First-principles data

| Formula | Space group | Method | vib. entropy (50 K) [J/(mol K)] | vib. entropy (100 K) [J/(mol K)] | vib. entropy (200 K) [J/(mol K)] | vib. entropy (298 K) [J/(mol K)] | vib. entropy (600 K) [J/(mol K)] | vib. entropy (1000 K) [J/(mol K)] |
|---|---|---|---|---|---|---|---|---|
| AgAlCl5 | C2/c | r²SCAN+rVV10 | 44.8 | 105.7 | 194.6 | 255.5 | 371.0 | 458.5 |
| barium thulium oxide BaTm<sub>2</sub>O<sub>4</sub> | Pnma | DFT-r2SCAN | 14.7 | 50.4 | 119.7 | 174.3 | 285.6 | 372.4 |
| Ba<sub>2</sub>FeGe<sub>2</sub>O<sub>7</sub> | P-42<sub>1</sub>m | r²SCAN+U | 32 | 97 | 209 | 295 | 476 | 623 |
| Li2BeSiTe4 | I-4 | r²SCAN+rVV10 | 44.8 | 102.4 | 193.6 | 260.0 | 390.4 | 490.4 |